DFT results

Sc6CuTeSe [P-62c] by HSE (remark: doubtful: it includes the strain energy of another functional's geometry) => energy relative to the P-6 order 5.039 meV/atom